Computed values

wurtzite CoO (space group P63mc, No. 186), double counting: following, kelvin: 600 by PBEsol+DMFT at 600 K, paramagnetic -> DMFT band gap in the paramagnetic phase 2.5 eV, largest long-lived local moment along one axis in paramagnetic DMFT 2.90 Bohr magnetons, largest instantaneous local magnetic moment along one axis from DMFT 2.88 Bohr magnetons